{"formula": "MnV5O12", "sg": "C2", "case": "(001) surface, ending in half a plane of O over O and O and, on the other side, ending in half a plane of O over O and MnV2O2", "xc": "DFT (r2SCAN)", "mean surface excess energy per unit area [J/m²]": 1.04, "isotropic part of the mean tensile surface stress [N/m]": 1.0}